First-principles data

compound; space group; method; result
BaNiSn3; I4mm; r²SCAN; "unit-cell volume 256.3 Å³; number of atoms in the cell 10; volume per atom 25.63 Å³"
HfMoSe2Te2; P-6m2; r2SCAN+rVV10; "cell volume V 150.6 Å³; number of atoms in the cell 6"
beta-tridymite O2Si; P6_3/mmc; PBEsol+D3; "unit cell volume 208.0 Å³; number of formula units Z 4"
SrTiInSi2; Pmn21; r²SCAN; "unit-cell volume 241.9 Å³; number of atoms in the cell 10"
Sc6Sn2O; Fm-3m; GGA-PBEsol; "volume of the conventional unit cell 694.5 Å³; number of formula units Z 4"
Ca7F48GeTe8; Imm2; r²SCAN; unit cell volume (128 atoms) 2426 Å³
Au6MgSb; P4/mmm; r2SCAN+rVV10; "cell volume 145.1 Å³; number of atoms in the cell 8"
BiLi2Rb; Fm-3m; HSE; "volume of the unit cell 425.2 Å³; number of atoms in the cell 16"
Ir2Zn3; R-3m; HISS; cell volume V (hexagonal axes, 15 atoms) 206.7 Å³
NO3Cl; P21; rev-vdW-DF2; "volume of the conventional unit cell 166.6 Å³; number of atoms in the cell 10"
AsO4Sb; P2_1/m; r²SCAN; cell volume (12 atoms) 183.2 Å³
Ag8Ga7InS8Te8; P1; HSEsol; conventional cell volume (32 atoms) 810.9 Å³
HSe; P4_12_12; rev-vdW-DF2; "volume of the conventional unit cell 285.8 Å³; number of formula units Z 8"
rutile SnO2; P42/mnm; r2SCAN+D3(BJ); volume of the conventional unit cell (Z = 2) 72.02 Å³
AsInPSb; Pmm2; PET-OMAD-S (machine-learned potential); "unit cell volume 88.88 Å³; number of formula units Z 1"
PtGe3Se3Te; P4/mmm; r²SCAN; "cell volume V (Z = 1) 172.1 Å³; volume per atom 21.51 Å³"